Calculated properties

According to derived from HSE06, and from the study of self-trapping (r²SCAN, with the carrier's self-interaction removed), with any spin-orbit correction, Sn3CaF12 (P1, triclinic) has a computed band gap, with any spin-orbit shift, less the depth of the self-trapped hole's level of 1.76 eV. At the r²SCAN+rVV10 level, lithium hydrogen sulfate (P21/c, monoclinic) shows a shear modulus of 12.2 GPa, a Young's modulus of 31.4 GPa, a Poisson ratio of 0.29, a density of 2.28 g/cm³, a hydrostatic bulk modulus of 21.5 GPa and a universal anisotropy index of 4.4. In experiments on it, the density is 2.123 g/cm³ (given as specific gravity). According to DFT-LDA, Ge2SSe (P4/mmm, tetragonal) has an elastic constant C44 of 35.57 GPa, a Poisson's ratio (Hill average) of 0.200, a longitudinal speed of sound in a polycrystal of 5.199 km/s, a transverse speed of sound in a polycrystal of 3.183 km/s and an elastic Debye temperature of 386.6 K. At the r²SCAN+rVV10 level, BaFe2Se3 (Pmc21) (at 300 K) shows a frequency below which heat is carried in 100 nm grains (50%) of 48 cm-1 and a frequency below which heat is carried in 100 nm grains (90%) of 203 cm-1. According to r2SCAN meta-GGA, niobium oxynitride (P1, triclinic) has a mean Bader charge (Nb) of 2.66 e, a mean Bader charge (O) of -1.20 e and a mean Bader charge (N) of -1.46 e. According to r2SCAN meta-GGA, SrGe4O9 (P321, trigonal) (remark: without LO-TO splitting) has a top optical phonon of 920 cm⁻¹. According to r2SCAN meta-GGA, NiCoY2 (Amm2, orthorhombic) has a log moment slope with log volume of 1.32 and a hydrostatic bulk modulus of 66.2 GPa. At the r2SCAN meta-GGA level, Al3Pt2Sc2Si (Cm, monoclinic) shows an elastic constant (C11) of 255 GPa, an elastic constant (C12) of 72.9 GPa, an elastic constant (C13) of 75.4 GPa, an elastic constant (C22) of 251 GPa, an elastic constant (C23) of 118 GPa and an elastic constant (C33) of 182 GPa. At the r²SCAN+rVV10 level, Pn-3m SiC2N4(111) on Pnma SrCaGe(001) shows a work of separation of 1.64 J/m², a shortest distance across of 2.29 Å and an interface dipole of 0.34 eV. At the r²SCAN+rVV10 level, MoW2Te4Se2 (P-6m2, hexagonal) shows an electron density of states mass of 1.5 m_e, an effective density of conduction states at 300 K of 4.4e+19 per cm³, a distance to the next conduction band of 1.14 eV, a hole mass of 0.76 m_e, a hole density of states mass of 1.4 m_e and an effective density of valence states at 300 K of 4.1e+19 per cm³. At the r2SCAN meta-GGA level, GaZr (Cmcm, orthorhombic) shows a computed band gap of 0.00 eV. At the r²SCAN+D3(BJ) level, the (001) surface of V3B3C (Cmcm, orthorhombic) (7.4 Å film) shows a work function of 4.52 eV. According to r²SCAN+rVV10, Cd3HgTe4 (I-42m, tetragonal) has an electron mass (in the ab plane) of 0.072 m_e and an electron mass (along c) of 0.074 m_e. According to r2SCAN meta-GGA, Co2DyGe2 (I4/mmm, tetragonal) has an absorption of a small sphere in water (400 to 700 nm) of 17 μm²/μm³ and an absorption of a small sphere in water (700 to 1350 nm) of 8.3 μm²/μm³. At the r²SCAN+rVV10 level, SnBi2Se4 (Cmcm, orthorhombic) shows a field gradient Vzz (Bi) of -3.25 ×10²¹ V/m², a field gradient's asymmetry (Bi) of 0.78, a quadrupole coupling size (Bi) of 33.2 MHz, a highest NQR line (Bi) of 5.25 MHz, a field gradient Vzz (Sn) of 20.0 ×10²¹ V/m² and a field gradient's asymmetry (Sn) of 0.21. According to r²SCAN+rVV10, AlKSiS4 (I-4, tetragonal) (at 300 K) has a lattice thermal conductivity within one 100 nm grain (a) of 1.5 W/(m K), a lattice thermal conductivity within one 100 nm grain (b) of 1.5 W/(m K) and a lattice thermal conductivity within one 100 nm grain (c) of 0.78 W/(m K).